First-principles data

At the r2SCAN+SOC level, n-type carriers in BaMgSnSb₂ (space group Cmc2₁) (remark: The undoped crystal's own electrons and holes change the coefficient by 10 μV/K or more up to 10²⁰ per cm³ at 300 K, up to 10²⁰ at 600 K and up to 10²⁰ at 900 K, and the second set's often at heavier doping and lower temperature too. Those values hang on the overlap, and on giving electrons and holes the same relaxation time. r2SCAN can close a real gap. HSE06 gives these bands no gap) shows a Seebeck coefficient at 600 K (doping 1e+18 per cm³) of -12 μV/K, a Seebeck coefficient at 600 K (doping 1e+19 per cm³) of -12 μV/K, a Seebeck coefficient at 600 K (doping 1e+20 per cm³) of -16 μV/K and a Seebeck coefficient at 600 K (doping 1e+21 per cm³) of -29 μV/K.